Calculated properties

CdMo3S4 [P1, triclinic] was studied in DFT (r2SCAN), where its unit cell volume equals 301.4 Å³ and its number of atoms in the cell equals 16.

F6KMn2Rb [Fm-3m, cubic] was studied in PET-OMat-S (machine-learned potential), where its unit cell volume equals 630.7 Å³ and its number of formula units Z equals 4.

Si2TaW2Zr [Fmm2, orthorhombic] was studied in PET-OMat-S (machine-learned potential), where its unit cell volume equals 382.5 Å³, its number of atoms in the cell equals 24 and its volume per atom equals 15.94 Å³.

Within hybrid DFT (HSE06), NbPt [P4/nmm, tetragonal] is found to have a unit cell volume (4 atoms) of 65.35 Å³.

Within DFT-PBEsol, Ba2HfTaO6 [Fm-3m] is found to have a unit cell volume (Z = 4) of 554.8 Å³.

Cu2LaO4Sc [P-3m1, trigonal] was studied in DFT-PBEsol, where its unit cell volume (Z = 1) equals 122.2 Å³.

Within DFT (r2SCAN), BaMg9Ga2 [I41/amd] is found to have a unit cell volume of 1142 Å³, a number of formula units Z of 4 and a volume per atom of 23.79 Å³.

Within DFT (r2SCAN), CaLi2S4Si [I-42m, tetragonal] is found to have a unit cell volume (16 atoms) of 309.3 Å³ and a volume per atom of 19.33 Å³.

Within r²SCAN+U, CaCu3O12V4 [R-3, rhombohedral] is found to have a unit cell volume (hexagonal axes) of 581.4 Å³ and a number of formula units Z of 3.

CuHfLi3Zn [R3m, rhombohedral] was studied in PET-OMat-S (machine-learned potential), where its unit cell volume (hexagonal axes, Z = 3) equals 264.4 Å³.

Within DFT (r2SCAN), CaH4Y [P4/mmm, tetragonal] is found to have a unit cell volume (6 atoms) of 73.98 Å³ and a volume per atom of 12.33 Å³.

Within N12, N2SeTeZr4 [P-6m2, hexagonal] is found to have a unit cell volume (8 atoms) of 128.8 Å³.

Al3C4Ti2 [P63/mmc, hexagonal] was studied in DFT-PBEsol, where its unit cell volume (18 atoms) equals 191.7 Å³.

Zn2TeO5 [C2/c] was studied in r²SCAN+rVV10, where its unit cell volume equals 353.6 Å³ and its number of formula units Z equals 4.

Cu2CdGeTe4 [I-42m] was studied in hybrid DFT (HSE06), where its unit cell volume (Z = 2) equals 462.6 Å³ and its volume per atom equals 28.91 Å³.

NbWMo2 [Imm2] was studied in DFT-PBEsol, where its unit cell volume (Z = 2) equals 127.1 Å³.

Within DFT (r2SCAN), As5Ga4Sb [R3m, rhombohedral] is found to have a unit cell volume (hexagonal axes) of 744.3 Å³ and a number of formula units Z of 3.

CrLiTe2 [P-3m1, trigonal] was studied in DFT (r2SCAN), where its unit cell volume equals 94.16 Å³ and its number of atoms in the cell equals 4.

Within vdW-DF3-opt2, CaIrNiSi2 [I-4m2, tetragonal] is found to have a unit cell volume (10 atoms) of 159.2 Å³.

Within DFT (r2SCAN), In4AlAs2Bi3 [Imm2] is found to have a unit cell volume of 658.4 Å³ and a number of atoms in the cell of 20.

InN4Sb2Y [Pmm2, orthorhombic] was studied in PET-OMAD-S (machine-learned potential), where its unit cell volume equals 115.6 Å³, its number of formula units Z equals 1 and its volume per atom equals 14.46 Å³.

LaLuS3 [Cmcm, orthorhombic] was studied in r²SCAN+rVV10, where its unit cell volume (20 atoms) equals 466.8 Å³.

cubic AlBiO3 was studied in PET-OMat-S+D3(BJ) (machine-learned potential), where its unit cell volume equals 53.22 Å³ and its number of atoms in the cell equals 5.

Al6As5GaSb2 [R3m, rhombohedral] was studied in DFT-PBEsol, where its unit cell volume (hexagonal axes) equals 1035 Å³ and its number of atoms in the cell equals 42.

SiSn [P63mc, hexagonal] was studied in MACE-MPA-0 (machine-learned potential), where its unit cell volume equals 109.5 Å³, its number of atoms in the cell equals 4 and its volume per atom equals 27.37 Å³.

S3Sb4Se3 [P21/m, monoclinic] was studied in r²SCAN+D3(BJ), where its unit cell volume equals 521.5 Å³ and its number of formula units Z equals 2.

Within r²SCAN+rVV10, Cl6Li2Se [P-31m, trigonal] is found to have a unit cell volume of 185.3 Å³, a number of atoms in the cell of 9 and a volume per atom of 20.59 Å³.

Within DFT (LDA), Cr3Si-type PtTi3 is found to have a unit cell volume (8 atoms) of 120.2 Å³ and a volume per atom of 15.02 Å³.

Within MACE-MPA-0 (machine-learned potential), Hf2O9Pb3Zr [Pm, monoclinic] is found to have a unit cell volume of 222.4 Å³, a number of atoms in the cell of 15 and a volume per atom of 14.83 Å³.

double perovskite CoO6Sr2U was studied in r²SCAN+U, where its unit cell volume equals 276.4 Å³ and its number of atoms in the cell equals 20.

Ru5Si4Zn [R-3m, rhombohedral] was studied in DFT (r2SCAN), where its unit cell volume (hexagonal axes, 30 atoms) equals 374.4 Å³ and its volume per atom equals 12.48 Å³.

AsBaCu [I41md, tetragonal] was studied in hybrid DFT (HSE06), where its unit cell volume (Z = 4) equals 301.7 Å³ and its volume per atom equals 25.14 Å³.